C5H4MgN2O5 in P21 was studied in r2SCAN+rVV10, where its H 1s PDOS per atom integrated over occupied states equals 0.5 and its mean energy of the filled hydrogen 1s states measured from the valence band edge equals -7.24 eV.
Within r2SCAN, La2CoNi3 in R-3m is found to have a La 5d PDOS per atom integrated over occupied states of 2.6, an occupied La 5d band center relative to the Fermi level of -2.71 eV, a La 4f PDOS per atom integrated over occupied states of 0.3, an occupied La 4f band center relative to the Fermi level of -1.82 eV, a Ni 3d PDOS per atom integrated over occupied states of 8.8 and an occupied Ni 3d band center relative to the Fermi level of -1.97 eV.
Ag4AuSb in Pm was studied in r2SCAN, where its Ag 4d PDOS per atom integrated over occupied states equals 9.9, its occupied Ag 4d band center relative to the Fermi level equals -4.80 eV, its Au 5d PDOS per atom integrated over occupied states equals 9.8, its occupied Au 5d band center relative to the Fermi level equals -4.18 eV, its Sb 5s PDOS per atom integrated over occupied states equals 1.8 and its occupied Sb 5s band center relative to the Fermi level equals -9.34 eV.
Within r2SCAN+rVV10, BaPo in Fm-3m is found to have a Ba 5p PDOS per atom integrated over occupied states of 6.0, a mean energy of the filled barium 5p states measured from the valence band edge of -12.90 eV, a Po 6p PDOS per atom integrated over occupied states of 5.4 and a mean energy of the filled polonium 6p states measured from the valence band edge of -1.04 eV.
LaIrPN in P4/nmm was studied in r2SCAN, where its La 5d PDOS per atom integrated over occupied states equals 1.7, its occupied La 5d band center relative to the Fermi level equals -3.68 eV, its La 4f PDOS per atom integrated over occupied states equals 0.2, its occupied La 4f band center relative to the Fermi level equals -2.61 eV, its Ir 5d PDOS per atom integrated over occupied states equals 7.8 and its occupied Ir 5d band center relative to the Fermi level equals -4.54 eV.
Within r2SCAN, the Y-Pd-Bi compound YPd₉Bi₂ in P4/mmm is found to have a Bi 6p PDOS per atom integrated over occupied states of 2.9 and an occupied Bi 6p band center relative to the Fermi level of -4.73 eV.
the Y-Ag-Hg-Cd compound YAgHgCd in F4̄3m was studied in r2SCAN, where its Cd 4d PDOS per atom integrated over occupied states equals 10 and its occupied Cd 4d band center relative to the Fermi level equals -9.09 eV.
Within r2SCAN, the lanthanum cobalt nickel antimonide La₂CoNi₃Sb₄ in P4̄m2 is found to have a La 5d PDOS per atom integrated over occupied states of 2.3, an occupied La 5d band center relative to the Fermi level of -2.74 eV, a La 4f PDOS per atom integrated over occupied states of 0.2, an occupied La 4f band center relative to the Fermi level of -1.64 eV, a Co 3d PDOS per atom integrated over occupied states of 7.8 and an occupied Co 3d band center relative to the Fermi level of -2.26 eV.
the Mg-Zr-Pd compound MgZr₂Pd₉ in P4/mmm was studied in r2SCAN, where its Zr 4d PDOS per atom integrated over occupied states equals 2.8, its occupied Zr 4d band center relative to the Fermi level equals -3.09 eV, its Pd 4d PDOS per atom integrated over occupied states equals 9.3 and its occupied Pd 4d band center relative to the Fermi level equals -2.86 eV.
Within r2SCAN+rVV10, C₁₂H₁₂DyNaO₁₂ in C222₁ is found to have an O 2p PDOS per atom integrated over occupied states of 4.8 and a mean energy of the filled oxygen 2p states measured from the valence band edge of -3.45 eV.
CaTiO3 in Cmcm was studied in r2SCAN, where its Ti 3d PDOS per atom integrated over occupied states equals 2.0, its mean energy of the filled titanium 3d states measured from the valence band edge equals -3.28 eV, its O 2p PDOS per atom integrated over occupied states equals 5.1 and its mean energy of the filled oxygen 2p states measured from the valence band edge equals -2.20 eV.
EuNiIO6 in P312 was studied in r2SCAN, where its I 5p PDOS per atom integrated over occupied states equals 1.4, its occupied I 5p band center relative to the Fermi level equals -7.26 eV, its O 2p PDOS per atom integrated over occupied states equals 4.9 and its occupied O 2p band center relative to the Fermi level equals -3.63 eV.
Within r2SCAN, Zr5Au3B in P63/mcm is found to have a Zr 4d PDOS per atom integrated over occupied states of 3.1, an occupied Zr 4d band center relative to the Fermi level of -1.96 eV, an Au 5d PDOS per atom integrated over occupied states of 9.5, an occupied Au 5d band center relative to the Fermi level of -5.20 eV, a B 2p PDOS per atom integrated over occupied states of 2.5 and an occupied B 2p band center relative to the Fermi level of -2.07 eV.
Within r2SCAN, Rh2GeBi in Pmc21 is found to have a Rh 4d PDOS per atom integrated over occupied states of 8.4, an occupied Rh 4d band center relative to the Fermi level of -2.62 eV, a Ge 4s PDOS per atom integrated over occupied states of 1.5, an occupied Ge 4s band center relative to the Fermi level of -8.95 eV, a Ge 4p PDOS per atom integrated over occupied states of 2.5 and an occupied Ge 4p band center relative to the Fermi level of -3.62 eV.
Within r2SCAN+rVV10, the barium calcium bismuth sulfide Ba₂Ca₂Bi₂S in I4/mmm is found to have a Ba 5p PDOS per atom integrated over occupied states of 6.0, a mean energy of the filled barium 5p states measured from the valence band edge of -13.77 eV, a Bi 6s PDOS per atom integrated over occupied states of 1.8, a mean energy of the filled bismuth 6s states measured from the valence band edge of -9.61 eV, a Bi 6p PDOS per atom integrated over occupied states of 4.9 and a mean energy of the filled bismuth 6p states measured from the valence band edge of -1.08 eV.
the Ba-Sr-Ag compound Ba₃Sr₂Ag₃ in Cmcm was studied in r2SCAN, where its Ba 5p PDOS per atom integrated over occupied states equals 6.0, its occupied Ba 5p band center relative to the Fermi level equals -14.63 eV, its Ag 4d PDOS per atom integrated over occupied states equals 9.9 and its occupied Ag 4d band center relative to the Fermi level equals -4.91 eV.
Within r2SCAN, ScMn7Fe5 in Cm is found to have a Sc 3d PDOS per atom integrated over occupied states of 1.9, an occupied Sc 3d band center relative to the Fermi level of -1.93 eV, a Mn 3d PDOS per atom integrated over occupied states of 5.7, an occupied Mn 3d band center relative to the Fermi level of -2.96 eV, a Fe 3d PDOS per atom integrated over occupied states of 6.8 and an occupied Fe 3d band center relative to the Fermi level of -2.47 eV.
Within r2SCAN, the cesium rubidium cerium fluoride Cs₃Rb₂CeF₉ in P3̄m1 is found to have a Ce 4f PDOS per atom integrated over occupied states of 0.8, a mean energy of the filled cerium 4f states measured from the valence band edge of -2.38 eV, a F 2p PDOS per atom integrated over occupied states of 5.6 and a mean energy of the filled fluorine 2p states measured from the valence band edge of -1.75 eV.
Ti4Ni2N in Fd-3m was studied in r2SCAN, where its Ti 3d PDOS per atom integrated over occupied states equals 2.8, its occupied Ti 3d band center relative to the Fermi level equals -2.13 eV, its Ni 3d PDOS per atom integrated over occupied states equals 8.8, its occupied Ni 3d band center relative to the Fermi level equals -2.58 eV, its N 2p PDOS per atom integrated over occupied states equals 4.2 and its occupied N 2p band center relative to the Fermi level equals -5.18 eV.
the cesium uranium niobium oxide CsUNbO₆ in P2₁/c was studied in r2SCAN, where its Cs 5p PDOS per atom integrated over occupied states equals 6.0, its mean energy of the filled cesium 5p states measured from the valence band edge equals -5.77 eV, its U 6d PDOS per atom integrated over occupied states equals 1.7, its mean energy of the filled uranium 6d states measured from the valence band edge equals -3.07 eV, its U 5f PDOS per atom integrated over occupied states equals 2.6 and its mean energy of the filled uranium 5f states measured from the valence band edge equals -1.59 eV.
the potassium copper selenide KCuSe in Cmcm was studied in r2SCAN+rVV10, where its K 3p PDOS per atom integrated over occupied states equals 6.0, its mean energy of the filled potassium 3p states measured from the valence band edge equals -14.12 eV, its Cu 3d PDOS per atom integrated over occupied states equals 9.7, its mean energy of the filled copper 3d states measured from the valence band edge equals -2.24 eV, its Se 4p PDOS per atom integrated over occupied states equals 5.1 and its mean energy of the filled selenium 4p states measured from the valence band edge equals -2.55 eV.
the copper magnesium oxide Cu₂MgO₄ in Pbcm was studied in r2SCAN, where its Cu 3d PDOS per atom integrated over occupied states equals 9.0, its mean energy of the filled copper 3d states measured from the valence band edge equals -2.77 eV, its O 2p PDOS per atom integrated over occupied states equals 5.1 and its mean energy of the filled oxygen 2p states measured from the valence band edge equals -2.89 eV.
Within r2SCAN, the titanium sulfide Ti₂S in Pnma is found to have a Ti 3d PDOS per atom integrated over occupied states of 3.1, an occupied Ti 3d band center relative to the Fermi level of -2.02 eV, a S 3p PDOS per atom integrated over occupied states of 4.5 and an occupied S 3p band center relative to the Fermi level of -6.42 eV.
Within r2SCAN, AgAlP₂O₇ in P2₁/c is found to have an Ag 4d PDOS per atom integrated over occupied states of 9.9, a mean energy of the filled silver 4d states measured from the valence band edge of -0.86 eV, an Al 3p PDOS per atom integrated over occupied states of 0.8, a mean energy of the filled aluminum 3p states measured from the valence band edge of -6.33 eV, a P 3p PDOS per atom integrated over occupied states of 1.1 and a mean energy of the filled phosphorus 3p states measured from the valence band edge of -6.31 eV.
Within r2SCAN, the Mg-Ag-Au-Zn compound MgAgAu₄Zn₂ in R3̄m is found to have an Ag 4d PDOS per atom integrated over occupied states of 9.9, an occupied Ag 4d band center relative to the Fermi level of -4.85 eV, an Au 5d PDOS per atom integrated over occupied states of 9.8, an occupied Au 5d band center relative to the Fermi level of -4.90 eV, a Zn 3d PDOS per atom integrated over occupied states of 10 and an occupied Zn 3d band center relative to the Fermi level of -7.75 eV.
CaLaBiFeO₆ in Pc was studied in r2SCAN+U, where its Bi 6p PDOS per atom integrated over occupied states equals 1.2, its occupied Bi 6p band center relative to the Fermi level equals -5.10 eV, its Fe 3d PDOS per atom integrated over occupied states equals 5.7, its occupied Fe 3d band center relative to the Fermi level equals -6.46 eV, its O 2p PDOS per atom integrated over occupied states equals 5.0 and its occupied O 2p band center relative to the Fermi level equals -3.29 eV.
Ba4Sr2La2Co4O15 in Cc was studied in r2SCAN+U, where its Co 3d PDOS per atom integrated over occupied states equals 6.9, its mean energy of the filled cobalt 3d states measured from the valence band edge equals -4.35 eV, its O 2p PDOS per atom integrated over occupied states equals 5.1 and its mean energy of the filled oxygen 2p states measured from the valence band edge equals -2.08 eV.
the francium tantalum bromide FrTaBr₆ in C2/c was studied in r2SCAN+rVV10, where its Ta 5d PDOS per atom integrated over occupied states equals 3.4, its Br 4p PDOS per atom integrated over occupied states equals 5.3 and its mean energy of the filled bromine 4p states measured from the valence band edge equals -1.53 eV.
Within r2SCAN, the calcium magnesium iridium germanide CaMgIrGe₂ in I4̄m2 is found to have an Ir 5d PDOS per atom integrated over occupied states of 8.3, an occupied Ir 5d band center relative to the Fermi level of -2.58 eV, a Ge 4s PDOS per atom integrated over occupied states of 1.5, an occupied Ge 4s band center relative to the Fermi level of -9.08 eV, a Ge 4p PDOS per atom integrated over occupied states of 3.5 and an occupied Ge 4p band center relative to the Fermi level of -3.12 eV.
RbAs₂F₇ in P1 was studied in r2SCAN, where its F 2p PDOS per atom integrated over occupied states equals 5.6 and its mean energy of the filled fluorine 2p states measured from the valence band edge equals -3.28 eV.
Within r2SCAN, PtAsS in P213 is found to have a Pt 5d PDOS per atom integrated over occupied states of 8.7, an occupied Pt 5d band center relative to the Fermi level of -4.37 eV, an As 4s PDOS per atom integrated over occupied states of 1.8, an occupied As 4s band center relative to the Fermi level of -11.80 eV, an As 4p PDOS per atom integrated over occupied states of 3.1 and an occupied As 4p band center relative to the Fermi level of -5.06 eV.
SbP₂O₆F₂ in P3̄ was studied in r2SCAN+rVV10, where its O 2p PDOS per atom integrated over occupied states equals 4.9, its mean energy of the filled oxygen 2p states measured from the valence band edge equals -5.06 eV, its F 2p PDOS per atom integrated over occupied states equals 5.5 and its mean energy of the filled fluorine 2p states measured from the valence band edge equals -7.04 eV.